First-principles data

full-Heusler AlNbFe2 by r2SCAN → unit-cell volume (Z = 4) 202.7 Å³